DFT results

tetragonal MgO2Zn [#115]; PBE+rVV10L; cell volume 48.60 Å³; number of formula units Z 1
tetragonal Br6PoRb2 [#87]; r2SCAN0+SOC; cell volume 658.5 Å³; number of formula units Z 2
tetragonal Ag4Au4Pt [#139]; PET-OMAD-S (machine-learned potential); cell volume 297.4 Å³; number of formula units Z 2; volume per atom 16.52 Å³
orthorhombic BaCu2Ti4 [#65]; r2SCAN meta-GGA; cell volume (154 atoms) 3403 Å³
triclinic F3O2SnTa [#2]; r2SCAN+rVV10; cell volume 227.9 Å³; number of formula units Z 2
orthorhombic Na2Pt3Se4 [#69]; r2SCAN meta-GGA; cell volume (Z = 4) 839.5 Å³
tetragonal Bi2FeO6Ru [#123]; GGA-PBEsol; cell volume 118.4 Å³; number of atoms in the cell 10
CaSnO3 [R-3]; HSE06 hybrid DFT; cell volume (hexagonal axes, 30 atoms) 402.4 Å³
monoclinic Co2Ni3 [#12]; r2SCAN meta-GGA; cell volume 215.6 Å³; number of atoms in the cell 20
Ti3PdAl2 [Cmmm]; r2SCAN meta-GGA; cell volume 188.5 Å³; number of atoms in the cell 12
Be3N2 [Cmc21]; r2SCAN meta-GGA; cell volume 208.8 Å³; number of formula units Z 4
tetragonal NaSi2W [#129]; r2SCAN meta-GGA; cell volume 1446 Å³; number of atoms in the cell 80
tetragonal Co8GaIn5Ru2 [#139]; GGA-PBEsol; cell volume 436.2 Å³; number of formula units Z 2; volume per atom 13.63 Å³
tetragonal Hf3O8Ti [#121]; MACE-MPA-0 (machine-learned potential); cell volume 265.3 Å³; number of formula units Z 2
monoclinic F2NbO2Tl [#7]; r2SCAN+rVV10; cell volume (Z = 4) 367.0 Å³
monoclinic ordered In0.5Al0.5S [#15]; PET-OMat-S (machine-learned potential); cell volume 419.9 Å³; number of atoms in the cell 16